Computed values

- Zn2Ti3O8 (C2/m): r2SCAN stiffness matrix element C46 -36.5 GPa
- Zr4V3Mn5 (Amm2): r2SCAN shear modulus 57.0 GPa, elastic modulus (E) 137 GPa, Poisson's ratio 0.20, crystallographic density Dx 6.65 g cm⁻³, incompressibility K 75.0 GPa, universal elastic anisotropy index 0.36
- ordered PbSbO2I0.5Cl0.5 (No. 38): MACE-MPA-0 (machine-learned potential) volume per atom 21.5 Å³/atom
- C2GeNb4S (No. 187): r2SCAN hyperbolic window width 0.00 eV, mean ε2 over 800–2500 nm (interband only, no Drude term) 45
- Al3PdSc3Sn2 (No. 189): r2SCAN ε2^inter(3 eV) 18, ε2^inter(5 eV) 9.7
- La2Ru3Si (R-3m): r2SCAN ε1 at 633 nm -6.0, imaginary part of the relative permittivity at 633 nm 24
- IrTi3 (No. 71): PBEsol lowest optical phonon frequency at Γ (imaginary shown as negative) 148.3 cm-1
- CeCu2La3O8 (No. 38), at 6 GPa: PBEsol longest Ce–X distance (X = first-shell neighbor) 2.240 angstrom, relative volume variation -3.640 %
- TiMoS2Te2 (P3m1): HSE06+D3(BJ) calculated Eg (direct) 1.107 eV
- Ca3Cu2In4 (C2/m): r2SCAN plasma energy 3.75 eV, root-mean-square Fermi velocity 5.77 ×10⁵ m/s, electrical resistivity times electron MFP 21.7 ×10⁻¹⁶ Ω m², plasma frequency along the direction where it is lowest 2.93 eV, largest principal value of ωp 4.24 eV, ρλ product along the best axis 16.6 ×10⁻¹⁶ Ω m²
- calcium metaniobate (110)/cubic zinc sulfide (100) interface, fit 2: r2SCAN+rVV10 with HSE06 band edges barrier height for holes going from CaNb2O6 to ZnS -2.78 eV, barrier height for electrons going from ZnS to CaNb2O6 -0.900 eV
- C12H9Cl2NO4 (No. 2): r2SCAN+rVV10 principal component of the electric field gradient at the nitrogen site 2.30 ×10²¹ V/m², EFG asymmetry parameter η at the N site 0.35, magnitude of the N quadrupole coupling constant 1.13 MHz, N NQR frequency ν_NQR (highest line) 0.951 MHz